First-principles data

crystal & symmetry & functional & interband ε2 (3 eV) & interband ε2 (5 eV) \\
\hline
Ca2 Cu1 Rh3 Sn4 & P$\bar{4}$m2, #115 & r2SCAN & 7.1 & 6.7 \\